Simulation summary

Q: What does DFT (r2SCAN) give for TiPdNiGa in F-43m?
A: The unit cell volume is 220.5 Å³ and the number of atoms in the cell is 16.